First-principles data

CaPtSi3 (space group I4mm) was studied in r²SCAN with the coupling to phonons, where its r2SCAN Sommerfeld coefficient equals 4.88 mJ/(mol K²).
cubic Ti6CuGe (space group Pm-3) was studied in r²SCAN with the coupling to phonons, where its r2SCAN Sommerfeld coefficient equals 10.22 mJ/(mol K²).
Within r²SCAN with the coupling to phonons, cubic Zr4TcOs3 (space group Im-3m) is found to have a r2SCAN Sommerfeld coefficient of 5.08 mJ/(mol K²).
orthorhombic ZrReTc (space group Imma) was studied in r²SCAN with the coupling to phonons, where its r2SCAN Sommerfeld coefficient equals 18.44 mJ/(mol K²).
Within r²SCAN with the coupling to phonons, tetragonal Ca2C (space group P4/mmm) is found to have a r2SCAN Sommerfeld coefficient of 7.25 mJ/(mol K²).
rhombohedral KNb2B2O2 (space group R-3m) was studied in r²SCAN with the coupling to phonons, where its r2SCAN Sommerfeld coefficient equals 3.09 mJ/(mol K²).
tetragonal CaLaBi (space group I4/mmm) was studied in r²SCAN with the coupling to phonons, where its r2SCAN Sommerfeld coefficient equals 4.42 mJ/(mol K²).
tetragonal RaSr4 (space group I4/m) was studied in r²SCAN with the coupling to phonons, where its r2SCAN Sommerfeld coefficient equals 19.78 mJ/(mol K²).
Within r²SCAN with the coupling to phonons, orthorhombic Sr2Rh2Ir3B4 (space group F222) is found to have a r2SCAN Sommerfeld coefficient of 20.28 mJ/(mol K²).
hexagonal Li3MgB4 (space group P-6m2) was studied in r²SCAN with the coupling to phonons, where its r2SCAN Sommerfeld coefficient equals 6.84 mJ/(mol K²).
Within r²SCAN with the coupling to phonons, rhombohedral SnNb2S4 (space group R-3m) is found to have a r2SCAN Sommerfeld coefficient of 19.43 mJ/(mol K²).
Within r²SCAN with the coupling to phonons, IrHg4 (space group Im-3m) is found to have a r2SCAN Sommerfeld coefficient of 6.95 mJ/(mol K²).